{"compound": "TaIr", "space_group": "Cmcm", "method": "optB88-vdW", "conventional cell volume (Z = 4) [Å³]": 132.6}
{"compound": "copper thiochromite", "space_group": "P2₁/c", "method": "GGA-PBE", "conventional cell volume (14 atoms) [Å³]": 223.6}
{"compound": "NbW₈", "space_group": "I4/mmm", "method": "r²SCAN", "conventional cell volume [Å³]": 290.8, "number of atoms in the cell": 18, "volume per atom [Å³]": 16.15}
{"compound": "TaVSi", "space_group": "P4/nmm", "method": "PET-OMat-S (machine-learned potential)", "conventional cell volume [Å³]": 88.30, "number of atoms in the cell": 6, "volume per atom [Å³]": 14.72}
{"compound": "Hf25Zr6FeC32", "space_group": "Pm-3m", "method": "GGA-PBEsol", "conventional cell volume (64 atoms) [Å³]": 781.4}
{"compound": "K₂Mg₂S₃", "space_group": "C2/c", "method": "r2SCAN+rVV10", "conventional cell volume (Z = 8) [Å³]": 1413}
{"compound": "K₃YLu₂Te₆", "space_group": "C2/m", "method": "SevenNet-0 (machine-learned potential)", "conventional cell volume [Å³]": 850.2, "number of atoms in the cell": 24}
{"compound": "SnWO₅", "space_group": "Pmn2₁", "method": "WC", "conventional cell volume (14 atoms) [Å³]": 201.0}
{"compound": "Ce2Pd4In5", "space_group": "P21/m", "method": "r²SCAN", "conventional cell volume [Å³]": 467.7, "number of atoms in the cell": 22}
{"compound": "CdAlGaSe₄", "space_group": "I4̄", "method": "PET-OMAD-S+D3(BJ) (machine-learned potential)", "conventional cell volume [Å³]": 336.7, "number of atoms in the cell": 14}
{"compound": "AlB2-type zirconium diboride", "space_group": "P6/mmm", "method": "GGA-PBEsol", "conventional cell volume [Å³]": 30.23, "number of atoms in the cell": 3, "volume per atom [Å³]": 10.08}
{"compound": "Ag₄SiCO₆", "space_group": "Pm", "method": "LDA", "conventional cell volume [Å³]": 141.9, "number of formula units Z": 1}
{"compound": "NiTa₃Nb₂Ru₆", "space_group": "P4mm", "method": "SevenNet-l3i5 (machine-learned potential)", "conventional cell volume [Å³]": 187.1, "number of atoms in the cell": 12}
{"compound": "Li₂NiGaO₄", "space_group": "P2/m", "method": "r2SCAN+U", "conventional cell volume (8 atoms) [Å³]": 68.80}
{"compound": "divanadium nitride", "space_group": "P3̄m1", "method": "GGA-PBEsol", "conventional cell volume [Å³]": 30.82, "number of atoms in the cell": 3}
{"compound": "LaPtAs", "space_group": "P-6m2", "method": "r²SCAN", "conventional cell volume [Å³]": 67.67, "number of atoms in the cell": 3, "volume per atom [Å³]": 22.56}
{"compound": "MnFe₂", "space_group": "Cmcm", "method": "GGA-PBEsol", "conventional cell volume (Z = 4) [Å³]": 119.5}
{"compound": "CaMg2Te3", "space_group": "Cmc21", "method": "r²SCAN", "conventional cell volume [Å³]": 884.4, "number of formula units Z": 4}
{"compound": "TiRhCo₂", "space_group": "P4/mmm", "method": "HSE", "conventional cell volume (4 atoms) [Å³]": 47.87, "volume per atom [Å³]": 11.97}
{"compound": "copper(I) hexafluoroantimonate", "space_group": "R3̄", "method": "r2SCAN+D3(BJ)", "conventional cell volume (hexagonal axes, Z = 3) [Å³]": 325.3}
{"compound": "CsCl-type RhIn", "space_group": "Pm-3m", "method": "r2SCAN+rVV10", "conventional cell volume [Å³]": 32.81, "number of atoms in the cell": 2, "volume per atom [Å³]": 16.41}
{"compound": "Zr4TeSe3", "space_group": "I4mm", "method": "SevenNet-l3i5 (machine-learned potential)", "conventional cell volume [Å³]": 387.9, "number of formula units Z": 2, "volume per atom [Å³]": 24.24}
{"compound": "TiC", "space_group": "P63/mmc", "method": "PET-MAD-S 1.6 (machine-learned potential)", "conventional cell volume (4 atoms) [Å³]": 48.62}
{"compound": "Mo2C", "space_group": "I4/mcm", "method": "PET-OMat-S (machine-learned potential)", "conventional cell volume [Å³]": 141.2, "number of formula units Z": 4}
{"compound": "TaSn₃S₅Te₂Se", "space_group": "Pm", "method": "r2SCAN+rVV10", "conventional cell volume [Å³]": 311.1, "number of atoms in the cell": 12}
{"compound": "Sc₃Hf₂B₄N₃", "space_group": "P6₃mc", "method": "r²SCAN", "conventional cell volume (Z = 2) [Å³]": 255.8}
{"compound": "silver antimony sulfide", "space_group": "Pnma", "method": "GGA-PBEsol", "conventional cell volume [Å³]": 362.6, "number of formula units Z": 4}
{"compound": "TiMoPd", "space_group": "P4/nmm", "method": "SevenNet-0 (machine-learned potential)", "conventional cell volume [Å³]": 93.89, "number of formula units Z": 2}
{"compound": "CaAl₂ZrO₆", "space_group": "Imm2", "method": "GGA-PBEsol", "conventional cell volume [Å³]": 198.3, "number of formula units Z": 2}
{"compound": "CsBe2UCl8", "space_group": "R-3", "method": "r2SCAN+U", "conventional cell volume (hexagonal axes) [Å³]": 992.5, "number of atoms in the cell": 36}
{"compound": "cesium lead chloride", "space_group": "R3m", "method": "SevenNet-0+D3(BJ) (machine-learned potential)", "conventional cell volume (hexagonal axes, 15 atoms) [Å³]": 549.0}
{"compound": "TiGe", "space_group": "F4̄3m", "method": "GGA-PBEsol", "conventional cell volume [Å³]": 191.0, "number of atoms in the cell": 8}